DFT results

| Crystal | Symmetry | Functional | Result |
|---|---|---|---|
| NiAuAl2 | P3m1 | optB88-vdW | cell volume V 61.27 Å³; number of atoms in the cell 4; volume per atom 15.32 Å³ |
| TaNbS2Te2 | P3m1 | rev-vdW-DF2 | cell volume 139.0 Å³; number of formula units Z 1 |
| Cr2Al | #164 | PBEsol | unit cell volume (Z = 1) 36.03 Å³; volume per atom 12.01 Å³ |
| CaRhO6Br | #149 | BLYP | cell volume V (Z = 1) 120.3 Å³; volume per atom 13.36 Å³ |
| CsHSO4 | P21/c | SevenNet-0 (machine-learned potential) | volume of the unit cell 490.5 Å³; number of formula units Z 4 |
| PbBiSbTe | R3m | r²SCAN | cell volume V (hexagonal axes) 419.6 Å³; number of atoms in the cell 12 |
| NiFe | #12 | PET-OMat-S (machine-learned potential) | conventional cell volume 44.87 Å³; number of atoms in the cell 4 |
| CaHgSn | P63/mmc | r²SCAN | unit cell volume (Z = 2) 165.1 Å³ |
| SrSnO3 | Imma | MACE-MPA-0+D3(BJ) (machine-learned potential) | conventional cell volume 269.5 Å³; number of formula units Z 4; volume per atom 13.48 Å³ |
| BeB2O4 | #111 | r²SCAN | cell volume 47.25 Å³; number of formula units Z 1; volume per atom 6.750 Å³ |
| Ca2Mn2O5 | #55 | r2SCAN+U | conventional cell volume (Z = 2) 206.1 Å³ |
| CuS | #186 | r²SCAN | unit-cell volume 275.9 Å³; number of formula units Z 8; volume per atom 17.24 Å³ |
| LiB6 | #65 | PBE | unit cell volume (Z = 4) 208.0 Å³; volume per atom 7.430 Å³ |
| Ni12AlBi3 | #123 | HSE06 | cell volume (16 atoms) 204.6 Å³ |
| TiWN2 | #187 | PBEsol | unit-cell volume 38.94 Å³; number of atoms in the cell 4; volume per atom 9.734 Å³ |
| TlAlBi2 | #123 | PBE | cell volume 115.4 Å³; number of formula units Z 1 |
| RbNiCl3 | P63/mmc | r2SCAN+U+rVV10 | volume of the unit cell 241.6 Å³; number of atoms in the cell 10; volume per atom 24.16 Å³ |
| K2V2O5 | C2/m | r2SCAN+U | cell volume V 267.5 Å³; number of formula units Z 2; volume per atom 14.86 Å³ |
| CuMgSbO4 | #74 | r²SCAN | unit cell volume (28 atoms) 328.4 Å³ |
| PbSnCS | #156 | LDA | unit cell volume 89.96 Å³; number of formula units Z 1 |
| WMo3SSe7 | #156 | rVV10 | cell volume V 251.7 Å³; number of atoms in the cell 12 |
| CrTa2O5N | #1 | r2SCAN+U | volume of the conventional unit cell (Z = 2) 202.5 Å³ |
| In4SbP3 | #215 | LDA | cell volume 215.1 Å³; number of formula units Z 1 |
| Ca2AlVO6 | P21/c | r2SCAN+rVV10 | unit-cell volume (Z = 2) 203.4 Å³ |
| fcc Fe | #225 | PBE | cell volume (4 atoms) 42.18 Å³ |
| Mg4Ir2GeSi | #187 | r²SCAN | unit-cell volume (8 atoms) 135.5 Å³ |
| beta-W-type Nb3In | - | HSE06 | unit cell volume (Z = 2) 147.2 Å³ |
| CoAl7 | P2/m | MEAM (force field) | cell volume V (8 atoms) 122.4 Å³ |
| In3Na5O4 | #69 | PBE | cell volume V (48 atoms) 860.3 Å³ |
| C5H9N2O4P | P21 | r2SCAN+rVV10 | volume of the conventional unit cell 389.8 Å³; number of atoms in the cell 42; volume per atom 9.280 Å³ |
| NiCuAl3 | #156 | PBE | volume of the unit cell (Z = 1) 71.91 Å³ |
| BiNbO4 | Cc | r²SCAN | unit cell volume 446.4 Å³; number of formula units Z 4 |